Computed values

With r²SCAN+U+rVV10, we obtain for monoclinic CuPdBr4 in C2/m, no. 12 a cell volume (Z = 2) of 317.2 Å³.
With PBE+D3, we obtain for tetragonal Al2PSb in P-4m2, no. 115 a unit-cell volume of 99.01 Å³, a number of formula units Z of 1 and a volume per atom of 24.75 Å³.